First-principles data

| Formula | Space group | Theory | Result |
|---|---|---|---|
| Tc2FeGe3 | Cmmm | DFT-r2SCAN | volume of the unit cell (Z = 2) 198.4 Å³ |
| CsLaS2 | No. 166 | DFT-PBEsol | unit cell volume (hexagonal axes, 12 atoms) 378.2 Å³; volume per atom 31.52 Å³ |
| Ni5Sn3 | No. 65 | PET-OMat-S (machine-learned potential) | unit cell volume 231.7 Å³; number of atoms in the cell 16 |
| beta-Ge3N4 | P63/m | MACE-MPA-0 (machine-learned potential) | conventional cell volume (Z = 2) 177.3 Å³ |
| PdSSe | No. 29 | DFT-PBEsol | conventional cell volume (Z = 4) 238.6 Å³; volume per atom 19.88 Å³ |
| As4La3Y | No. 65 | MACE-MPA-0 (machine-learned potential) | cell volume 456.6 Å³; number of formula units Z 2 |
| Pd2Se6Te | No. 162 | PET-MAD-S 1.6 (machine-learned potential) | unit cell volume (Z = 1) 196.5 Å³ |
| Hf4Os3Re | No. 229 | BEEF-vdW | conventional cell volume 278.6 Å³; number of formula units Z 2 |